Simulation summary

DFT-r2SCAN run on monoclinic CuO₁₁V₄ (Cm) finished: effective density of valence states at 300 K = 4e+20 per cm³, distance to the next valence band of its spin = 0.50 eV, distance to the valence top of the other spin = 0.26 eV
r²SCAN+rVV10 run on Na3MnNp2Se6 (C2/m) finished: effective density of valence states at 300 K = 1.2e+20 per cm³, distance to the next valence band of its spin = 0.11 eV, distance to the valence top of the other spin = 1.28 eV
r²SCAN+U run on orthorhombic Fe₂O₅Sr₂ (Pbcm) finished: effective density of valence states at 300 K = 5.9e+19 per cm³, distance to the next valence band of its spin = 0.00 eV, distance to the valence top of the other spin = 0.00 eV
DFT-r2SCAN run on tetragonal Cr₁₂Ga₂Se₂₄Zn₃ (I4̄m2) finished: effective density of valence states at 300 K = 3.1e+20 per cm³, distance to the next valence band of its spin = 0.00 eV, distance to the valence top of the other spin = 0.16 eV
DFT-r2SCAN run on orthorhombic B₅CuO₁₀Tm (Ibam) finished: effective density of valence states at 300 K = 2.5e+20 per cm³, distance to the next valence band of its spin = 0.03 eV, distance to the valence top of the other spin = 0.22 eV
r²SCAN+rVV10 run on monoclinic Cl₆NpTl₂ (P2₁/c) finished: effective density of valence states at 300 K = 1.2e+21 per cm³, distance to the next valence band of its spin = 0.00 eV, distance to the valence top of the other spin = 0.70 eV
r²SCAN+rVV10 run on triclinic C₆H₁₄CuN₄O₁₂ (P1̄) finished: effective density of valence states at 300 K = 1.6e+21 per cm³, distance to the next valence band of its spin = 0.86 eV, distance to the valence top of the other spin = 0.39 eV
DFT-r2SCAN run on tetragonal LaCm(PO₄)₂ (I4̄m2) finished: effective density of valence states at 300 K = 1e+21 per cm³, distance to the next valence band of its spin = 0.00 eV, distance to the valence top of the other spin = 0.43 eV
r²SCAN+U run on orthorhombic BaCoO₅Yb₂ (Pnma) finished: effective density of valence states at 300 K = 1.6e+20 per cm³, distance to the next valence band of its spin = 0.00 eV, distance to the valence top of the other spin = 0.25 eV
r²SCAN+rVV10 run on trigonal Cl₆CsNaPu (P3̄1c) finished: effective density of valence states at 300 K = 3.9e+20 per cm³, distance to the next valence band of its spin = 0.00 eV, distance to the valence top of the other spin = 0.80 eV
DFT-r2SCAN run on AgPuO(PO4) (C2/c) finished: effective density of valence states at 300 K = 7.7e+20 per cm³, distance to the next valence band of its spin = 0.19 eV, distance to the valence top of the other spin = 0.92 eV
r²SCAN+rVV10 run on monoclinic Cl₆CuKSc (C2) finished: effective density of valence states at 300 K = 7.4e+20 per cm³, distance to the next valence band of its spin = 0.26 eV, distance to the valence top of the other spin = 0.09 eV
r²SCAN+rVV10 run on C12H12CuN10O2 (P21/c) finished: effective density of valence states at 300 K = 6.9e+20 per cm³, distance to the next valence band of its spin = 0.00 eV, distance to the valence top of the other spin = 0.29 eV
r²SCAN+rVV10 run on Cs2LaNpSe4 (P-3m1) finished: effective density of valence states at 300 K = 3.5e+19 per cm³, distance to the next valence band of its spin = 0.00 eV, distance to the valence top of the other spin = 1.89 eV
r²SCAN+U run on Fe6O7F5 (C2) finished: effective density of valence states at 300 K = 1.1e+20 per cm³, distance to the next valence band of its spin = 0.11 eV, distance to the valence top of the other spin = 0.15 eV
DFT-r2SCAN run on triclinic CdF₄Li (P1̄) finished: effective density of valence states at 300 K = 3.4e+20 per cm³, distance to the next valence band of its spin = 0.00 eV, distance to the valence top of the other spin = 0.13 eV